First-principles data

RaSr2Bi2 (space group P-3m1, #164) was studied in r2SCAN+rVV10, where its average atomic basin volume of radium from Bader analysis equals 37.6 Å³, its average atomic basin volume of strontium from Bader analysis equals 24.9 Å³ and its average atomic basin volume of bismuth from Bader analysis equals 70.5 Å³.
C16H14CoN4O2S2 (space group P-1, #2) was studied in r2SCAN+rVV10, where its average atomic basin volume of cobalt from Bader analysis equals 9.8 Å³, its average atomic basin volume of carbon from Bader analysis equals 10.0 Å³, its average atomic basin volume of oxygen from Bader analysis equals 18.6 Å³, its average atomic basin volume of nitrogen from Bader analysis equals 15.1 Å³, its average atomic basin volume of hydrogen from Bader analysis equals 6.0 Å³ and its average atomic basin volume of sulfur from Bader analysis equals 29.3 Å³.
Within r2SCAN+rVV10, Ce3EuO4Br4 (space group P4mm, #99) is found to have an average atomic basin volume of cerium from Bader analysis of 18.1 Å³, an average atomic basin volume of europium from Bader analysis of 17.2 Å³, an average atomic basin volume of oxygen from Bader analysis of 12.4 Å³ and an average atomic basin volume of bromine from Bader analysis of 30.8 Å³.
Within DFT-r2SCAN, ZnGa5Sn (space group P4/mmm, #123) is found to have an average atomic basin volume of zinc from Bader analysis of 15.0 Å³, an average atomic basin volume of gallium from Bader analysis of 18.9 Å³ and an average atomic basin volume of tin from Bader analysis of 27.4 Å³.
Within DFT-r2SCAN, TiNi7 (space group Fm-3m, #225) is found to have an average atomic basin volume of titanium from Bader analysis of 8.8 Å³ and an average atomic basin volume of nickel from Bader analysis of 11.3 Å³.
Within DFT-r2SCAN, ZrAu2Zn6 (space group C2/m, #12) is found to have an average atomic basin volume of zirconium from Bader analysis of 14.4 Å³, an average atomic basin volume of gold from Bader analysis of 22.3 Å³ and an average atomic basin volume of zinc from Bader analysis of 13.8 Å³.
Ca2Ta2O7 (space group Fd-3m, #227) was studied in DFT-r2SCAN, where its average atomic basin volume of calcium from Bader analysis equals 12.2 Å³, its average atomic basin volume of tantalum from Bader analysis equals 8.8 Å³ and its average atomic basin volume of oxygen from Bader analysis equals 14.3 Å³.
EuAu5 (space group P6/mmm, #191) was studied in DFT-r2SCAN, where its average atomic basin volume of europium from Bader analysis equals 20.5 Å³ and its average atomic basin volume of gold from Bader analysis equals 21.1 Å³.
TmNi2P2 (space group I4/mmm) was studied in DFT-r2SCAN, where its average atomic basin volume of thulium from Bader analysis equals 13.8 Å³, its average atomic basin volume of nickel from Bader analysis equals 11.2 Å³ and its average atomic basin volume of phosphorus from Bader analysis equals 15.8 Å³.
Within DFT-r2SCAN, HfP2 (space group I4/mcm, #140) is found to have an average atomic basin volume of hafnium from Bader analysis of 12.7 Å³ and an average atomic basin volume of phosphorus from Bader analysis of 19.2 Å³.
hexagonal Y2Fe17 was studied in DFT-r2SCAN, where its average atomic basin volume of yttrium from Bader analysis equals 14.7 Å³ and its average atomic basin volume of iron from Bader analysis equals 13.7 Å³.
Within DFT-r2SCAN, NiGaGe (space group F-43m, #216) is found to have an average atomic basin volume of nickel from Bader analysis of 13.4 Å³, an average atomic basin volume of gallium from Bader analysis of 13.9 Å³ and an average atomic basin volume of germanium from Bader analysis of 17.2 Å³.